Calculated properties

MS0 gives rock salt stannous sulfide [Fm3̄m] (remark: doubtful: the cell's symmetry or starting geometry may have kept it from a lower structure) a cell volume of 196.0 Å³ and a number of atoms in the cell of 8.

DFT (r2SCAN) predicts that NbMnRuRh [F-43m] has a cell volume of 239.0 Å³, a number of formula units Z of 4 and a volume per atom of 14.94 Å³.

DFT (r2SCAN) predicts that Ce8FeS17 [C2/m] has a cell volume of 1179 Å³, a number of atoms in the cell of 52 and a volume per atom of 22.68 Å³.

rev-vdW-DF2 gives TaMoTe₄ [P6̄m2] a cell volume (Z = 1) of 156.5 Å³.

DFT (r2SCAN) predicts that ZnAl2GeN4 [I-42m] has a cell volume (16 atoms) of 173.7 Å³.

vdW-DF2 predicts that In₂Ca₃O₆ [I4/mmm] has a cell volume of 343.0 Å³ and a number of formula units Z of 2.

DFT (r2SCAN) predicts that Hf₂ScCaN₄ [Imma] has a cell volume of 388.6 Å³, a number of formula units Z of 4 and a volume per atom of 12.14 Å³.

DFT-PBEsol gives NiSbO₄ [I4₁md] a cell volume of 251.8 Å³ and a number of atoms in the cell of 24.

r2SCAN+rVV10 predicts that BaSb₂P₄O₁₆ [R3̄] has a cell volume (hexagonal axes) of 870.8 Å³, a number of formula units Z of 3 and a volume per atom of 12.62 Å³.

DFT-PBE predicts that NiIrSi₂ [Pm] has a cell volume of 217.4 Å³ and a number of formula units Z of 4.

vdW-DF-cx predicts that ZnCdHf [P4/nmm] has a cell volume of 110.5 Å³ and a number of formula units Z of 2.

DFT-PBEsol predicts that Ta2ZnC [R3m] has a cell volume (hexagonal axes, Z = 3) of 168.4 Å³.

r2SCAN+rVV10 gives GdAtCl2 [C2/m] a cell volume of 576.0 Å³ and a number of atoms in the cell of 16.

r2SCAN+D3(BJ) predicts that Cd2SeTe [P3m1] has a cell volume (4 atoms) of 126.2 Å³.

PET-OMAD-S+D3(BJ) (machine-learned potential) gives Zn₆TeS₄Se [Cm] a cell volume of 488.5 Å³ and a number of formula units Z of 2.

DFT (r2SCAN) predicts that CoScGe [Pnma] has a cell volume of 184.7 Å³, a number of atoms in the cell of 12 and a volume per atom of 15.39 Å³.

MACE-MPA-0 (machine-learned potential) predicts that inverse perovskite PbBa₃O has a cell volume (Z = 1) of 169.5 Å³.

PET-OMAD-S (machine-learned potential) gives AuCaBaP [F4̄3m] a cell volume of 410.7 Å³, a number of formula units Z of 4 and a volume per atom of 25.67 Å³.

GFN1-xTB (tight binding) predicts that 3R-MoS2 [R3m] (remark: doubtful: it relaxed to a cell whose proportions differ from the given one's by over 8%) has a cell volume (hexagonal axes) of 160.2 Å³ and a number of atoms in the cell of 9.

DFT (r2SCAN) gives Pd₆ZrNa [P4/mmm] a cell volume of 127.4 Å³ and a number of atoms in the cell of 8.

DFT (r2SCAN) predicts that TaBa₂O₅ [Pnma] has a cell volume (Z = 4) of 512.6 Å³ and a volume per atom of 16.02 Å³.

PBE+D3 predicts that ordered ZnS₀.₅Se₀.₅ [P3m1] (remark: doubtful) has a cell volume (8 atoms) of 167.8 Å³.

DFT (r2SCAN) gives PbNa₂GeSe₄ [Cm] a cell volume of 408.8 Å³ and a number of atoms in the cell of 16.

PET-OMat-S (machine-learned potential) gives WHfO4 [Cmmm] (remark: doubtful: it relaxed to a cell whose proportions differ from the given one's by over 8%) a cell volume (Z = 2) of 150.9 Å³ and a volume per atom of 12.57 Å³.